DFT results

According to derived from r2SCAN+rVV10 and from the RPA on formation and cohesion (on r2SCAN's orbitals), wurtzite CdSe in P6_3mc, No. 186 has a RPA heat of formation per unit volume of 4.13 kJ/cm³.

According to r2SCAN+rVV10, hexagonal Zr(0001) grown on trigonal HfS2(0001) has a minimum distance across the interface d_min of 2.49 Å and a potential step due to the interface dipole of -0.749 eV.

At the r2SCAN+rVV10 level, AgCsI2 in P4/nmm, No. 129 shows a cell volume per atom of 41.4 Å3/atom.

At the vdW-DF3-opt2 level, Sc4GaC2Sb in P-6m2 shows a DOS within ~0.2 eV of E_F of 0.352 states/eV per atom.

At the r2SCAN meta-GGA level, ZrInFeSe3 in Cmcm, No. 63 shows an EFG V_zz (Zr) of 1.69 ×10²¹ V/m², a quadrupole asymmetry parameter for zirconium of 0.08, an unsigned quadrupole coupling constant (QCC) of Zr of 7.18 MHz and a highest pure quadrupole resonance frequency of zirconium of 2.15 MHz.

At the r2SCAN+U level, Mg3Mn5O16B4 in P1, No. 1 shows a nearest-neighbour bond length d(B–O) of 1.34 Å, a nearest-neighbour bond length d(Mn–O) of 1.88 Å and a nearest-neighbour bond length d(Mg–O) of 2.00 Å.

At the r2SCAN+rVV10 shifted to the HSE06 gap level, MnCaTe2 in P-3m1, No. 164 shows a long-wavelength index of refraction of 2.79, an ε_∞ of 7.79, a real refractive index (589 nm) of 3.18, a long-wavelength Δn of 0.011, a birefringence value (Δn) at λ = 589 nm of 0.017 and a direct optical absorption onset E_onset at 1 μm⁻¹ of 2.36 eV.

According to r2SCAN+rVV10 with HSE06 band edges, Sr on Ag's site in AgCuCdGeSe4 in I-4 (in the growth that favours it most) (remark: further charges may be stable) has a formation energy with the Fermi level at midgap of 1.55 eV.